When Au3CuBa2As4 (P-4m2) is calculated with HSE06 hybrid DFT, the computed band gap including spin-orbit coupling is 0.00 eV.
When Ga2Ta5Ge (I4/mcm) is calculated with r2SCAN meta-GGA, the mean net atomic charge of Ta from Bader analysis is 0.67 e, the mean net atomic charge of Ga from Bader analysis is -1.01 e and the mean net atomic charge of Ge from Bader analysis is -1.32 e.